Simulation summary

compound & space group & system & theory & remark & result & experiment \\
\hline
Sr4Zr3TiO12 (strontium zirconium titanium oxide) & P-1 & - & r2SCAN & - & root-mean-square displacement of titanium atoms along a at 298 K 0.069 Å; square root of the b-axis mean-square displacement of Ti at 298 K 0.068 Å; Ti c-axis RMS displacement at 298 K 0.082 Å; root-mean-square displacement of oxygen atoms along a at 298 K 0.089 Å; square root of the b-axis mean-square displacement of O at 298 K 0.097 Å; O c-axis RMS displacement at 298 K 0.096 Å & - \\
Ca-Ir-Zn compound Ca2IrZn3 & P63/mmc & - & r2SCAN & - & C11 102 GPa; C12 50.2 GPa; C13 60.5 GPa; C33 150 GPa; C44 41.2 GPa & - \\
Ti2Pd9Te (titanium palladium telluride) & P4/mmm & - & r2SCAN & - & bare intraband plasma frequency ħω_p 3.13 eV; minimum Drude plasma frequency over polarization directions 2.03 eV; solar energy absorption of an opaque layer 39 %; visible light transmittance of a 10 nm film 13 %; width of the hyperbolic region 0.00 eV; mean interband ε″ (800–2500 nm) 35 & - \\
r-BS & R-3m & P(S) & r2SCAN+rVV10 with HSE06 band edges & - & E(-/0) - E_VBM 0.91 eV; E_CBM - E(-/0) 2.04 eV & - \\
O8 S2 Tl1 V1 & R-3 & - & r2SCAN+U & - & net spin moment 0.17 μB/atom & - \\
Na3BaSr2Bi3 & Amm2 & - & r2SCAN shifted to the HSE06 gap + spin-orbit coupling & - & na(589 nm) 3.44; real part of the refractive index for E ∥ b at 589 nm 3.80; index of refraction along c at a wavelength of 589 nm 3.83 & - \\
amorphous HfBaTiOx (Hf:Ba:Ti = 51:28:21) & - & - & r2SCAN+rVV10 & a learned potential made the glass; this method failed its lab check; its conductivities tend to be low & κAF(300 K) 0.619 W/(m·K); thermal diffusivity at room temperature 0.285 mm²/s & - \\
Sc2PtSn & P4/mmm & - & r2SCAN & - & Sc 3d orbital occupancy per atom 1.8; EF-referenced center of mass of the occupied Sc 3d partial DOS -2.60 eV; Pt 5d orbital occupancy per atom 9.0; EF-referenced center of mass of the occupied Pt 5d partial DOS -3.91 eV; Sn 5s orbital occupancy per atom 1.5; EF-referenced center of mass of the occupied Sn 5s partial DOS -7.86 eV & - \\
Ti-Al compound Ti2Al3 & Fdd2 & - & HSE06 & - & theoretical Eg 0.00 eV & - \\
CdSn5Te6 (cadmium tin telluride) & C2/m & +2% biaxial strain in the (001) plane & r2SCAN & - & volume per atom 32.2 Å³ per atom & - \\
I3 O9 Sm1 & P21/c & Cl(O), site 4e at 0.36 0.66 0.05, in equilibrium with the phases into which the crystal would decompose & r2SCAN with HSE06 band edges & - & defect formation energy at the valence band maximum (q = +1) -0.03 eV; defect formation energy at the valence band maximum (q = -1) 5.04 eV & - \\
N2 Te1 Th2 & I4/mmm & hole-type charge carriers & HSE06 + spin-orbit coupling & - & maximum power factor divided by relaxation time at room temperature 7.2 ×10¹⁰ W/(m K² s); maximum power factor divided by relaxation time at 600 K 23 ×10¹⁰ W/(m K² s); maximum power factor divided by relaxation time at 900 K 43 ×10¹⁰ W/(m K² s) & - \\
ZnV2O6 & Pbcn & interstitial Zn & r2SCAN with HSE06 band edges & - & E(+/2+) - E_VBM 2.81 eV; E_CBM - E(+/2+) 0.69 eV & - \\
Bi1 Sb3 Te6 & R-3m & conduction electrons & r2SCAN + spin-orbit coupling & The undoped crystal's own electrons and holes change the coefficient by 10 μV/K or more up to 10¹⁹ per cm³ at 300 K, up to 10¹⁹ at 600 K and up to 10²⁰ at 900 K, and the second set's often at heavier doping and lower temperature too. Those values, of which some even have their sign reversed, hang on the gap, and on giving electrons and holes the same relaxation time. r2SCAN usually makes a gap too narrow. HSE06 gives these bands a gap of 0.14 eV & S (900 K, doping 1e+18 cm⁻³) 39 uV/K; S (900 K, doping 1e+19 cm⁻³) 17 uV/K; S (900 K, doping 1e+20 cm⁻³) -100 uV/K; S (900 K, doping 1e+21 cm⁻³) -81 uV/K & - \\
4H-SiC & - & +0.8% uniaxial strain along [11-20] & HSE06+BSE & - & index of refraction n at a wavelength of 589 nm accounting for electron-hole attraction 2.707 & unstrained SiC (4H, P63mc): refractive index = 2.7 (298 K) \\
Na2Y2B2TeO10 & P21/c & - & r2SCAN & - & convex hull distance ΔE_hull 0.0 meV atom⁻¹; crystal binding energy relative to isolated atoms 5.79 eV/atom; D_calc 4.32 g/cm³; DFT+SOC formation energy -2.642 eV/atom & density = 4.339 g/cm³ (calculated from X-ray cell, X-ray diffraction) \\